Formula, Symmetry, Theory, Remark, Result
"amorphous Se-Si-Ge (14 at.% Si and 5 at.% Ge, balance Se)", -, r2SCAN+rVV10, a learned potential made the glass; its conductivities tend to be high, "300 K min. thermal conductivity (Cahill-Pohl) 0.24 W/(m K); κ_min (Cahill-Pohl, high-T limit) 0.24 W/(m K); longitudinal sound velocity 2.06 km s⁻¹; shear-wave velocity V_S 1.10 km s⁻¹"
Mn2CrVTe6, R3, r2SCAN+rVV10, -, V quadrupolar coupling constant C_Q (absolute value) 1.70 MHz; position of the highest-frequency peak in the vanadium NQR spectrum 0.365 MHz
RePCl9, P-1, r2SCAN+rVV10, -, elastic stiffness constant C24 -0.3 GPa; elastic stiffness constant C25 0.9 GPa; elastic stiffness constant C26 -1.7 GPa; elastic stiffness constant C34 2.9 GPa; elastic stiffness constant C35 2.6 GPa; elastic stiffness constant C36 1.9 GPa
CeIrGeH, P-6m2, r2SCAN, -, formation energy -0.8 eV per atom